Calculated properties

r2SCAN predicts that AcRuAsH [P4/nmm] has a resistivity × MFP, worst axis of 21.3 ×10⁻¹⁶ Ω m².
r2SCAN+rVV10 predicts that Ag₂MgGaTe₄ [I-4] has a resistivity × MFP, worst axis of 31.6 ×10⁻¹⁶ Ω m².
r2SCAN gives La₃PtGa₃ [C2/m] a resistivity × MFP, worst axis of 38.2 ×10⁻¹⁶ Ω m².
r2SCAN predicts that V12Rh3Ir [Pmmm] has a resistivity × MFP, worst axis of 16.4 ×10⁻¹⁶ Ω m².
r2SCAN gives CuSe [P6₃mc] a resistivity × MFP, worst axis of 11.7 ×10⁻¹⁶ Ω m².
r2SCAN predicts that LaMgAu₂Al₂ [P-3m1] has a resistivity × MFP, worst axis of 26.7 ×10⁻¹⁶ Ω m².
r2SCAN predicts that CrFePt2 [I-4m2] has a resistivity × MFP, worst axis of 16.9 ×10⁻¹⁶ Ω m² and a spin polarisation of the current of 24 %.
r2SCAN gives Cu₂NiGe [I4/mmm] a resistivity × MFP, worst axis of 11.5 ×10⁻¹⁶ Ω m².
r2SCAN predicts that NiCu₅Al₆ [Cmmm] has a resistivity × MFP, worst axis of 15.0 ×10⁻¹⁶ Ω m².
r2SCAN predicts that Sr2CaMg6 [P6/mmm] has a resistivity × MFP, worst axis of 21.1 ×10⁻¹⁶ Ω m².
r2SCAN gives Sc₂ZrRu₃Si₃ [Amm2] a resistivity × MFP, worst axis of 91.5 ×10⁻¹⁶ Ω m² and a spin polarisation of the current of 15 %.
r2SCAN gives Ta₃CAs [Cmcm] a resistivity × MFP, worst axis of 21.1 ×10⁻¹⁶ Ω m².